Simulation summary

r²SCAN predicts that Ba3Ga3Ge2NbO14 (P321) has a cell volume V (23 atoms) of 338.3 Å³ and a volume per atom of 14.71 Å³.
r²SCAN gives Rb4F7 (I23) a cell volume V of 433.8 Å³, a number of atoms in the cell of 22 and a volume per atom of 19.72 Å³.
r2SCAN+rVV10 gives K2AgRhBr6 (P-3m1) a volume of the conventional unit cell (10 atoms) of 303.7 Å³.
DFT-LDA gives MoNi (P-6m2) a cell volume of 25.28 Å³ and a number of atoms in the cell of 2.
r2SCAN+rVV10 gives Rb3LiBr4 (C2/m) a cell volume (32 atoms) of 1128 Å³ and a volume per atom of 35.26 Å³.
MACE-MPA-0 (machine-learned potential) gives Al3InGa2N6 (P1) a unit cell volume (Z = 1) of 141.3 Å³ and a volume per atom of 11.78 Å³.
r²SCAN gives NiAl14 (P4_2/mnm) a volume of the conventional unit cell (Z = 2) of 467.4 Å³.
r²SCAN gives Hf2CoAl4 (Cm) a unit cell volume of 229.6 Å³, a number of formula units Z of 2 and a volume per atom of 16.40 Å³.